{"compound": "Mn3VSb2(PO4)6", "space_group": "R3", "method": "r²SCAN+U", "NV (300 K) [per cm³]": 5.2e+20, "ΔE to next VB (same spin) [eV]": 0.00, "magnitude of the VBM offset between spin channels [eV]": 0.04}
{"compound": "KPbP", "space_group": "P63mc, No. 186", "method": "r²SCAN+rVV10 shifted to the HSE06 gap", "ordinary refractive index at 589 nm": 4.19, "refractive index for 589 nm light polarised parallel to the c-axis": 2.93}
{"compound": "germanium/Cd0.4375Mg0.5625S0.9375Se0.0625 interface, strained to Ge (110)", "method": "HSE06 + spin-orbit coupling", "remark": "this method failed a lab check: barrier for electrons", "CBO (Cd0.4375Mg0.5625S0.9375Se0.0625 − Ge) [eV]": -0.005}
{"compound": "Ba2AuGa", "space_group": "R3m, No. 160", "method": "r²SCAN+rVV10", "optical absorption per unit volume of a small spherical particle in water between 400 and 700 nm [μm²/μm³]": 43, "optical absorption per unit volume of a small spherical particle in water between 700 and 1350 nm [μm²/μm³]": 7.2}
{"compound": "trigonal calcium hydroxide (0001)/rutile ruthenium dioxide (100)", "method": "r²SCAN+rVV10", "remark": "an idealized interface; this method failed its lab check", "relaxed-ion interfacial 1/C [m²/F]": -5.0, "ΔEOT (relaxed ions) [Å]": -1.7}
{"compound": "BaSrMgTeO6", "space_group": "F-43m, No. 216", "system": "conduction-band electrons", "method": "HSE06 + spin-orbit coupling", "Seebeck coefficient at 600 K and a carrier concentration of 1e+18 cm⁻³ [uV/K]": -456, "Seebeck coefficient at 600 K and a carrier concentration of 1e+19 cm⁻³ [uV/K]": -262, "Seebeck coefficient at 600 K and a carrier concentration of 1e+20 cm⁻³ [uV/K]": -99}
{"compound": "LuSc2N3", "space_group": "P-3m1, No. 164", "method": "r2SCAN meta-GGA", "shortest Sc–N distance [Å]": 2.27, "shortest Lu–N distance [Å]": 2.33}
{"compound": "HfTaCo2", "space_group": "Cmcm, No. 63", "method": "r2SCAN meta-GGA", "Hf 5d partial density of states at the Fermi level per eV per Hf atom": 0.56, "Ta 5d partial density of states at the Fermi level per eV per Ta atom": 0.92, "Co 3d partial density of states at the Fermi level per eV per Co atom": 0.24}
{"compound": "VMoNiIr", "space_group": "Pmmm, No. 47", "method": "r2SCAN meta-GGA", "real part of the dielectric function at 633 nm": 1.2, "imaginary dielectric function ε2(633 nm)": 43}
{"compound": "BaSm2NiO5", "space_group": "Immm", "method": "r²SCAN+U", "electron DOS effective mass [m_0]": 0.87, "effective conduction band density of states (300 K) [per cm³]": 2e+19, "energy offset of the next same-spin conduction band [eV]": 0.87, "effective hole mass [m_0]": 1.8, "effective hole mass for density of states calculations [m_0]": 4.0, "NV (300 K) [per cm³]": 2e+20}
{"compound": "ordered Mg0.5Cd0.5S", "space_group": "P-4m2, No. 115", "system": "(100) facet, 6.1 Å slab", "method": "HSE06 hybrid DFT", "surface ionisation energy [eV]": 6.52}
{"compound": "ordered HgS0.25Te0.75", "space_group": "Cm, No. 8", "method": "GGA-PBEsol", "remark": "doubtful: two programs disagree under PBEsol", "V/N [A^3/atom]": 32.0}
{"compound": "CrMn2As3", "space_group": "P2/m, No. 10", "method": "HSE06 hybrid DFT", "computed Eg [eV]": 0.00}
{"compound": "ordered ferroelectric Hf0.5Zr0.5O2", "system": "neutral O vacancy defect (on the site with bonds of Zr 2.13, Hf 2.13, Hf 2.25, Zr 2.26 Å), q=0", "method": "RPA+ on HSE06's orbitals", "remark": "this method missed its lab check", "formation energy with the chemical potential set to half the energy of a free O2 molecule [eV]": 6.58}
{"compound": "CaMg2Zn10", "space_group": "Fmmm, No. 69", "method": "r2SCAN meta-GGA", "V/N [A^3/atom]": 16.6}
{"compound": "Cs4CmO5", "space_group": "I4, No. 79", "method": "HSE06 hybrid DFT", "computed direct band gap [eV]": 0.98}